Calculations on LuAgCu<sub>4</sub>S<sub>4</sub> in P2/c with hybrid DFT (HSE06) yield a volume per atom of 18 Å³/atom.